DFT results

| crystal | space group | functional | result |
|---|---|---|---|
| hexagonal Sc3CoAl3Si2 | P-62m, #189 | DFT (PBEsol) | cell volume V 145.1 Å³; number of atoms in the cell 9; volume per atom 16.12 Å³ |
| KIF | I4/mmm | PET-MAD-S 1.6 (machine-learned potential) | cell volume V 331.5 Å³; number of atoms in the cell 12 |
| trigonal Bi2MnGeTe5 | P3m1, #156 | rev-vdW-DF2 | cell volume V (Z = 1) 274.7 Å³; volume per atom 30.52 Å³ |
| monoclinic Ge2Sc2SeTe4 | Cm, #8 | DFT (PBE) | cell volume V 521.8 Å³; number of atoms in the cell 18; volume per atom 28.99 Å³ |
| TiNiSb | F-43m | DFT (r2SCAN) | cell volume V 207.1 Å³; number of formula units Z 4; volume per atom 17.26 Å³ |
| monoclinic CsHf6(CN2)2F21 | C2/m, #12 | r2SCANh | cell volume V (136 atoms) 2162 Å³ |
| tetragonal La4Ac2TlIn | I4/mmm, #139 | r2SCAN+rVV10 | cell volume V (16 atoms) 539.0 Å³ |
| tetragonal BaPdInAl2 | I4mm, #107 | DFT (r2SCAN) | cell volume V (Z = 2) 239.5 Å³ |
| rhombohedral ScInSe2 | R-3m, #166 | DFT (PBEsol) | cell volume V (hexagonal axes, 12 atoms) 291.3 Å³ |
| triclinic Cs3Fe4(PO4)4 | P1, #1 | DFT (r2SCAN) | cell volume V (Z = 1) 463.9 Å³; volume per atom 17.18 Å³ |
| monoclinic FeAs3 | P21/c, #14 | DFT (r2SCAN) | cell volume V (32 atoms) 562.6 Å³ |
| Ag2NiSnO4 | P2/m | r2SCAN+U | cell volume V 105.8 Å³; number of atoms in the cell 8; volume per atom 13.22 Å³ |
| CuAl | Pm-3m | DFT (PBE) | cell volume V 26.81 Å³; number of atoms in the cell 2 |
| monoclinic Sr3Al2Ge4 | C2/m, #12 | DFT (r2SCAN) | cell volume V 441.8 Å³; number of formula units Z 2 |
| AuAgBi4 | P4/mmm | DFT (r2SCAN) | cell volume V 174.0 Å³; number of atoms in the cell 6 |
| hexagonal AuCo2Sn | P-6m2, #187 | PW91 | cell volume V (Z = 1) 68.45 Å³ |
| tetragonal Sr2MgGe2O7 | P-421m, #113 | hybrid DFT (HSE06) | cell volume V (24 atoms) 357.4 Å³ |
| hexagonal ThMgGa | P-62m, #189 | DFT (r2SCAN) | cell volume V 217.3 Å³; number of atoms in the cell 9 |
| NbMoSe2Te2 | P3m1 | optB88-vdW | cell volume V 147.3 Å³; number of atoms in the cell 6; volume per atom 24.55 Å³ |
| MgPd5Si | P4/mmm | DFT (r2SCAN) | cell volume V 106.8 Å³; number of atoms in the cell 7; volume per atom 15.26 Å³ |
| α-Mg2SiO4 | - | r2SCAN0 | cell volume V (28 atoms) 283.9 Å³ |
| alpha-PtO2 | P63mc, #186 | r2SCAN+D4 | cell volume V 70.86 Å³; number of atoms in the cell 6; volume per atom 11.81 Å³ |
| trigonal BaLuP2O8 | P-3m1, #164 | HSE12s+SOC | cell volume V 188.2 Å³; number of atoms in the cell 12; volume per atom 15.68 Å³ |
| rhombohedral LiCe3N3Te2 | R3m, #160 | r2SCAN+rVV10 | cell volume V (hexagonal axes, 54 atoms) 1082 Å³ |